First-principles data

r2SCAN predicts that O7 Sc1 Si2 Y1 (C2) (remark: signs depend on the cell's orientation) has a clamped-ion electro-optic coefficient r$_{32}$ of 0.19 pm/V, a clamped-ion electro-optic coefficient r$_{41}$ of -0.29 pm/V, a clamped-ion electro-optic coefficient r$_{43}$ of 0.17 pm/V, a clamped-ion electro-optic coefficient r$_{52}$ of -0.28 pm/V, a clamped-ion electro-optic coefficient r$_{63}$ of -0.27 pm/V and a clamped-ion electro-optic coefficient r$_{61}$ of -0.09 pm/V. GFN1-xTB (tight binding) gives GeSi9 (I-4) (remark: without LO-TO splitting) a highest phonon wavenumber at q = 0 (without LO–TO splitting) of 441 cm⁻¹. PBEsol gives ordered Cd$_{0.75}$Zn$_{0.25}$Se$_{0.25}$Te$_{0.75}$ (P3m1) an electron effective mass m* of 0.06 m_e. r2SCAN predicts that Ca1 Fe1 H6 Na1 (F-43m) has a m*$_{DOS}$ (electrons) of 4.8 m_e, an effective conduction band density of states (300 K) of 2.6e+20 cm⁻³, a spacing of the two lowest conduction bands in the spin channel of the CBM of 1.27 eV, a hole density-of-states effective mass of 45 m_e, a VB effective density of states at 300 K of 7.6e+21 cm⁻³ and an energy offset ΔE to the next same-spin valence band of 0.00 eV. r2SCAN+rVV10 predicts that C$_2$H$_4$Ba$_2$F$_2$O$_6$S$_2$ (P2$_1$/c) has a bulk modulus B of 43 GPa. r2SCAN predicts that Sr2AuRhO6 (C2/m) has a Neel temperature of 11 K, a T$_{MF}$ of 13 K, a T$_{CW}$ of 7.0 K, a magnon bandwidth W of 5.2 meV, a maximum spin-wave velocity of 1.1 km/s and a lowest magnon velocity of 0.58 km/s. r2SCAN gives B2 Ba1 Hf1 O6 (R-3c) an electron mass m* in the basal (ab) plane of 0.92 m_e and an electron m* (∥ c) of 2.9 m_e. r2SCAN predicts that CaMgPd (Pnma) has an ω$_p$ (E ∥ a) of 4.6 eV, a Drude plasma frequency along b of 4.9 eV and a plasma energy along the c axis of 4.2 eV. r2SCAN+rVV10 gives Hg2 Mg1 Te3 (Cmc2$_1$) (temp. 300 K) a heat-carrier mean free path (median) of 16 nm, a median group velocity of heat-carrying phonons of 1.2 km/s and a median lifetime of heat-carrying phonons of 8.9 ps. r2SCAN with spin–orbit coupling gives free carriers (electrons) in CdC$_2$O$_4$·3H$_2$O (P-1) (remark: The electrons are so heavy that they may hop rather than move in bands, which the calculation assumes) a Seebeck coefficient at 600 K and a carrier concentration of 1e+18 cm⁻³ of -787 μV K⁻¹, a Seebeck coefficient at 600 K and a carrier concentration of 1e+19 cm⁻³ of -589 μV K⁻¹, a Seebeck coefficient at 600 K and a carrier concentration of 1e+20 cm⁻³ of -390 μV K⁻¹ and a Seebeck coefficient at 600 K and a carrier concentration of 1e+21 cm⁻³ of -187 μV K⁻¹. HSE06 gives amorphous GeSiSbSe (atomic ratio Ge:Si:Sb:Se = 34:14:9:43) (remark: a learned potential made the glass) a theoretical band gap (tail states excluded) of 1.846 eV. r2SCAN gives In5 Zr1 (P4/mmm) a worst-axis ρ$_{0λ}$ of 16.0 ×10⁻¹⁶ Ω m². r2SCAN gives Hf4SbAs2P (P-6m2) a magnitude of the As quadrupole coupling constant of 17.6 MHz, a highest ν$_{NQR}$(As) of 8.81 MHz, an EFG tensor eigenvalue V$_{zz}$ for P of -1.00 ×10²¹ V/m² and a P-site field-gradient asymmetry parameter of 0.00. r2SCAN gives MgGaAlTe3Se (P1) a powder d$_{eff}$ of 37.0 pm/V, a largest nonlinear optical coefficient d with fundamental and second harmonic polarised in the same direction of 58.9 pm/V and a Miller's ratio of 0.198 pm/V. HSE06 gives Au1 Cu4 Hf1 (F-43m) a lowest optical phonon frequency at Γ (imaginary shown as negative) of 97.01 cm⁻¹. TPSS predicts that Ba3SrCl4Br4 (I4mm) (remark: doubtful: it includes the strain energy of another functional's geometry) has a SrClBr–BaClBr mixing energy (P4/nmm endmembers as reference) of 3.842 meV atom⁻¹. r2SCAN gives Au1 Cu1 Zr1 (P-6m2) an average QTAIM charge of Zr of 1.48 e, an average QTAIM charge of Cu of -0.31 e and an average QTAIM charge of Au of -1.18 e. r2SCAN predicts that orthorhombic beryllium silicon nitride (temp. 600 K) has an a-axis lattice thermal conductivity of 53 W/(m·K), a κ$_{lat}$ (b axis) of 51 W/(m·K) and a lattice thermal conductivity along [001] of 54 W/(m·K). r2SCAN gives Ba2FeIr3O12 (R-3m) a 5p orbital population per Ba atom (occupied states) of 5.9, a mean energy of the filled barium 5p states measured from the Fermi level of -12.51 eV, a 3d orbital population per Fe atom (occupied states) of 5.7, a mean energy of the filled iron 3d states measured from the Fermi level of -4.92 eV, a 5d orbital population per Ir atom (occupied states) of 6.3 and a mean energy of the filled iridium 5d states measured from the Fermi level of -4.43 eV. r2SCAN with spin–orbit coupling predicts that holes in Ba2AuN (R-3m) (remark: The undoped crystal's own electrons and holes change the coefficient by 10 μV/K or more up to 10¹⁸ per cm³ at 600 K and up to 10¹⁹ at 900 K, and the second set's often at heavier doping and lower temperature too. Those values, of which some even have their sign reversed, hang on the gap, and on giving electrons and holes the same relaxation time. r2SCAN usually makes a gap too narrow. HSE06 gives these bands a gap of 0.93 eV) has a Seebeck coefficient at 900 K and a carrier concentration of 1e+18 cm⁻³ of -134 μV K⁻¹, a Seebeck coefficient at 900 K and a carrier concentration of 1e+19 cm⁻³ of 255 μV K⁻¹, a Seebeck coefficient at 900 K and a carrier concentration of 1e+20 cm⁻³ of 373 μV K⁻¹ and a Seebeck coefficient at 900 K and a carrier concentration of 1e+21 cm⁻³ of 182 μV K⁻¹. r2SCAN gives Fe1 Te1 Zr1 (F-43m) a maximum phonon frequency of 318 cm⁻¹, a frequency of the uppermost LO branch as q → 0 of 318 cm⁻¹, a phonon band center of 188 cm⁻¹, a Debye temperature from the mean phonon frequency of 361 K, a largest phonon DOS gap of 12 cm⁻¹ and a phonon zero-point energy E$_{ZP}$ of 35.0 meV atom⁻¹. Boltzmann equation in PET-MAD, on a structure that the potential relaxed and DFT didn't gives Hf1 O4 Sn1 (Cmmm) (temperature: 300, grain: 20) a direction-averaged κ$_L$ for 20 nm grains at 300 K from the phonon BTE with an MLIP of 9.61 W/(m·K). r2SCAN+rVV10 with HSE06 band edges gives cubic RbGeI$_3$ (110) with a bcc Cr (110) overlayer (remark: this method failed a lab check: a barrier's change between two metals on one substrate) an E$_c$ − E$_F$ at the interface of 0.82 eV and an E$_F$ − E$_v$ at the interface of -0.46 eV. r2SCAN+rVV10 gives Sc2 Te4 V1 (Cm) (temp. 300 K) a heat-carrier mean free path (median) of 46 nm, a median group velocity of heat-carrying phonons of 2.0 km/s and a median lifetime of heat-carrying phonons of 24 ps. DD-r2SCANH gives the $\mathrm{Rh_{Zr}}$ defect in pyrochlore-type lanthanum zirconium oxide (site fraction 1/8) a theoretical highest occupied to lowest unoccupied eigenvalue gap of 2.850 eV, a total magnetization of the cell of 1 μ_B and a largest single-site spin moment (m$_{max}$) of 0.722 μ_B. r2SCAN gives Cu1 Ge1 La2 (P2$_1$/m) a slope of ln(magnetic moment) vs. ln(volume) of 1.85 and a bulk modulus under hydrostatic loading of 53.5 GPa. r2SCAN predicts that Au1 Mg1 Pt1 Sc1 (F-43m) (fixed MgScPtCu cell) has a lowest optical phonon frequency at Γ (imaginary shown as negative) of 85.34 cm⁻¹. PET-OMAD-S (machine-learned potential) gives Pb2MgSnS4 (P2/m) (remark: without LO-TO splitting) a highest phonon wavenumber at q = 0 (without LO–TO splitting) of 254 cm⁻¹. r2SCAN shifted to the HSE06 gap predicts that Ag1 Na1 S3 Zr1 (P2$_1$/m) has a theoretical E$_{onset}$ − E$_g$ of 0.27 eV, a direct absorption edge (α = 10 μm⁻¹) of 2.87 eV, a direct optical absorption coefficient α at λ = 589 nm of 0.00 per μm and a maximum theoretical PV efficiency for a 0.5-micrometer-thick absorber (direct absorption only) of 13.8 %. r2SCAN gives the neutral $\mathrm{V_{Se}}$ defect in As3 Sc10 Se3 (P-62m) (supercell of 32 atoms) a mean outward displacement of first-shell atoms from the defect site of -0.013 Å and a maximum host-atom displacement of 0.093 Å. EV93 predicts that ordered In$_{0.2}$Al$_{0.8}$Sb (I-4m2) has a mean electronic dielectric constant ε$_∞$ of 11.44 and a static refractive index n(0) averaged over directions of 3.383. r2SCAN shifted to the HSE06 gap gives Au1 Co1 S2 (P6$_3$/mmc) a RI (long-wavelength limit) of 3.29, a high-frequency dielectric constant of 10.8, a refractive index at 589 nm of 3.85, a zero-frequency electronic birefringence Δn(0) of 0.126, a 589 nm birefringence of 0.249 and a direct absorption edge (α = 1 μm⁻¹) of 2.36 eV.